Computed values

formula  space group  case  theory  average binding energy of the Li atoms [eV/atom]  average voltage for full Li extraction [V]  relative volume increase over the lattice with all lithium extracted [%]  E_hull of the fully Li-depleted phase (that phase excluded from the hull) [meV atom⁻¹]  mean Li extraction potential from full to zero Li content [V]
LiSrVF6  P-31c, #163  element: Li  r2SCAN+U  4.01  4.01  3.6  22  4.01